r2SCAN+rVV10 gives a vertical CdPSe3/BiOBr heterostructure of monolayers an interlayer adhesion energy of 11.4 meV/Å^2, an interlayer separation of 3.54 Å and an interfacial dipole shift of 0.0145 eV.
r2SCAN+rVV10 predicts that a vertical GaTe/HfS2 heterostructure of monolayers has an interlayer adhesion energy of 13.0 meV/Å^2, an interlayer separation of 3.56 Å and an interfacial dipole shift of -0.105 eV.
r2SCAN+rVV10 predicts that a vertical BiOI/Mo0.5W0.5Se2 heterostructure of monolayers has an interlayer adhesion energy of 13.96 meV/Å^2, an interlayer separation of 3.647 Å and an interfacial dipole shift of -0.068 eV.
r2SCAN+rVV10 predicts that a vertical WS2/In2Se3-up heterostructure of monolayers has an interlayer adhesion energy of 15.5 meV/Å^2, an interlayer separation of 3.41 Å and an interfacial dipole shift of -0.146 eV.
r2SCAN+rVV10 gives a vertical antimonene/BiTeBr heterostructure of monolayers (remark: unreliable, as it has next to no gap) an interlayer adhesion energy of 10.4 meV/Å^2, an interlayer separation of 3.58 Å and an interfacial dipole shift of -0.121 eV.
r2SCAN+rVV10 gives a vertical PtTeS/MoSe2 heterostructure of monolayers an interlayer adhesion energy of 16.87 meV/Å^2, an interlayer separation of 3.315 Å and an interfacial dipole shift of 0.273 eV.
r2SCAN+rVV10 gives a vertical SrFI/TiNBr heterostructure of monolayers an interlayer adhesion energy of 9.19 meV/Å^2, an interlayer separation of 3.73 Å and an interfacial dipole shift of -0.00865 eV.
r2SCAN+rVV10 predicts that a vertical In2Se3-tet/ZrSeS heterostructure of monolayers has an interlayer adhesion energy of 12.87 meV/Å^2, an interlayer separation of 3.371 Å and an interfacial dipole shift of -0.123 eV.